Calculated properties

We ran GGA-PBEsol on Li3AgAuF5 (Imm2) and found that its volume of the unit cell is 206.8 Å³, its number of atoms in the cell is 20 and its volume per atom is 10.34 Å³.
We ran GGA-PBEsol on Sc₃In₂Ga (P4/mmm) and found that its unit cell volume (Z = 1) is 122.3 Å³ and its volume per atom is 20.38 Å³.
When AuScF4 (Imma) is calculated with r²SCAN, the conventional cell volume (Z = 4) is 428.2 Å³.
When ordered Cd₀.₂Zn₀.₈Te₀.₁S₀.₅Se₀.₄ (Pm) is calculated with Stillinger-Weber (force field), the cell volume is 456.8 Å³, the number of atoms in the cell is 20 and the volume per atom is 22.84 Å³.
We ran r²SCAN on CoIrHf₃Si₄ (Cm) and found that its unit cell volume is 280.3 Å³, its number of atoms in the cell is 18 and its volume per atom is 15.57 Å³.
We ran MACE-MPA-0+D3(BJ) (machine-learned potential) on O3-sodium cobalt oxide and found that its cell volume (hexagonal axes) is 115.4 Å³ and its number of formula units Z is 3.
When Dy₅Pd₂In (P4/mmm) is calculated with r²SCAN, the unit cell volume is 201.0 Å³ and the number of atoms in the cell is 8.
When InAl₃P₃Sb (P3m1) is calculated with GGA-PBEsol, the cell volume V is 189.4 Å³, the number of formula units Z is 1 and the volume per atom is 23.68 Å³.
We ran r²SCAN on Ti4InAl (C2/m) and found that its unit cell volume (12 atoms) is 210.8 Å³.
We ran MACE-MPA-0 (machine-learned potential) on MgCd2BiClI2 (Pm) and found that its unit cell volume (7 atoms) is 281.4 Å³.
We ran optB88-vdW on rock-salt NbC (Fm-3m) and found that its unit cell volume (Z = 4) is 90.55 Å³ and its volume per atom is 11.32 Å³.
When HgIBr (mercury(II) bromide iodide) (Cmc2₁) is calculated with HSE06+D3, the unit cell volume is 416.9 Å³ and the number of atoms in the cell is 12.